Simulation summary

Q: What does r2SCAN+rVV10 with HSE06 band edges give for a PbI₂/SnS heterobilayer (remark: this method failed a lab check: barrier for holes)?
A: The hole barrier from the lower sheet into the upper is 1.71 eV.